Task: estimate the SevenNet-0 (machine-learned potential) result for titanium niobium tantalum oxide (TiNb2TaO8) in Pm, #6.
Answer: conventional cell volume 142.5 Å³ and number of formula units Z 1

Q: What does CHGNet 0.3.0 (machine-learned potential) give for intermetallic PdIn in P213, #198?
A: The unit cell volume is 148.4 Å³ and the number of formula units Z is 4.

Q: What does DFT-r2SCAN give for PtRh2O4 in C2/m?
A: The volume of the unit cell (14 atoms) is 162.8 Å³.

Q: What does PET-OMAD-S (machine-learned potential) give for YAlO3 (yttrium monoaluminate) in R32, #155?
A: The unit cell volume (hexagonal axes) is 339.8 Å³ and the number of atoms in the cell is 30.

Q: What does DFT-PBEsol give for MgSiP2 in Pna21?
A: The unit-cell volume (16 atoms) is 333.4 Å³ and the volume per atom is 20.84 Å³.

Task: estimate the SevenNet-0 (machine-learned potential) result for barium platinum oxide (Ba6Pt5O15) in R32, #155.
Answer: conventional cell volume (hexagonal axes) 1267 Å³, number of formula units Z 3 and volume per atom 16.25 Å³

Task: estimate the DFT-r2SCAN result for Sc2Si2O7 (scandium pyrosilicate) in P21/c, #14.
Answer: cell volume V (22 atoms) 250.5 Å³

Q: What does r2SCAN+rVV10 give for calcium erbium indium chloride (CaErInCl6) in P-31c, #163?
A: The cell volume is 549.4 Å³ and the number of atoms in the cell is 18.

Task: estimate the MACE-MPA-0 (machine-learned potential) result for intermetallic Fe2Rh4Pt3 in C2/m, #12 (remark: not the ground state).
Answer: cell volume 257.6 Å³, number of formula units Z 2 and volume per atom 14.31 Å³

Task: estimate the DFT-r2SCAN result for CaCl2-type platinic oxide.
Answer: unit cell volume (6 atoms) 64.77 Å³ and volume per atom 10.79 Å³

Task: estimate the DFT-HSE06 result for thallium zinc fluoride (TlZnF3) in Pm-3m, #221.
Answer: unit cell volume 72.00 Å³, number of atoms in the cell 5 and volume per atom 14.40 Å³

Task: estimate the r2SCAN+rVV10 result for aluminum zirconium selenide (AlZr2Se6) in R-3m, #166.
Answer: unit cell volume (hexagonal axes, Z = 6) 1325 Å³ and volume per atom 24.54 Å³

Task: estimate the r2SCANh result for Hg4ZnS4Te in Imm2.
Answer: volume of the unit cell 521.8 Å³ and number of formula units Z 2

Task: estimate the GFN1-xTB (tight binding) result for ordered Si0.375Ge0.625 in P3m1, #156.
Answer: cell volume V (8 atoms) 186.8 Å³

Q: What does r2SCAN+rVV10 give for InGaNAs in Pmn21, #31?
A: The conventional cell volume (Z = 2) is 149.0 Å³ and the volume per atom is 18.62 Å³.

Q: What does r2SCAN+rVV10 give for cesium lutetium magnesium selenide (CsLuMgSe3) in Cmcm, #63?
A: The unit cell volume is 720.0 Å³ and the number of atoms in the cell is 24.

Task: estimate the HSEsol result for sodium scandium tin oxide (NaScSnO4) in Pmc21, #26.
Answer: volume of the unit cell (28 atoms) 325.6 Å³

Task: estimate the MACE-MPA-0 (machine-learned potential) result for LiNbSe3 in P4mm.
Answer: unit-cell volume 151.6 Å³ and number of atoms in the cell 5

Q: What does r2SCAN+U give for alpha-Co2P2O7 in P21/c?
A: The unit-cell volume (Z = 4) is 487.1 Å³.

Q: What does PBE+U give for scheelite-type BaMoO4 in I41/a?
A: The conventional cell volume (24 atoms) is 414.5 Å³ and the volume per atom is 17.27 Å³.

Q: What does PET-OMat-S (machine-learned potential) give for HgBe3S3Se in Pmm2?
A: The unit-cell volume (Z = 1) is 142.4 Å³.

Task: estimate the r2SCAN+rVV10 result for wurtzite ZnS in P63mc.
Answer: unit-cell volume (Z = 2) 77.44 Å³

Q: What does r2SCAN+D3(BJ)-ATM give for Sr5Ag in P4/mmm?
A: The unit cell volume is 273.5 Å³ and the number of atoms in the cell is 6.

Q: What does DFT-PBE give for Ag3In4Bi in Pm?
A: The cell volume V (Z = 1) is 196.0 Å³ and the volume per atom is 24.50 Å³.

Q: What does DFT-PBEsol give for cubic zirconium oxide sulfide?
A: The unit cell volume is 183.2 Å³, the number of formula units Z is 4 and the volume per atom is 15.27 Å³.

Q: What does r2SCAN+rVV10 give for spinel magnesium indium selenide?
A: The volume of the unit cell is 1438 Å³, the number of atoms in the cell is 56 and the volume per atom is 25.68 Å³.

Task: estimate the DFT (LDA) result for MoP (molybdenum monophosphide) in P-6m2, #187.
Answer: cell volume 27.84 Å³ and number of formula units Z 1

Task: estimate the DFT-PBEsol result for Fe (elemental iron) in P4132, #213.
Answer: volume of the unit cell 215.5 Å³, number of atoms in the cell 20 and volume per atom 10.78 Å³

Q: What does r2SCAN+U give for barium copper chromium fluoride (BaCuCrF7) in Cc, #9?
A: The unit cell volume is 520.0 Å³ and the number of atoms in the cell is 40.

Q: What does MACE-MPA-0 (machine-learned potential) give for AgSO4 (silver(II) sulphate) in P-1, #2?
A: The conventional cell volume (12 atoms) is 180.3 Å³.

Q: What does DFT-r2SCAN give for scandium silver oxide (ScAg2O4) in I41/a, #88?
A: The volume of the unit cell (Z = 4) is 323.7 Å³.

Q: What does DFT-PBE give for AlInPSb in P3m1, #156?
A: The cell volume V is 111.8 Å³, the number of formula units Z is 1 and the volume per atom is 27.95 Å³.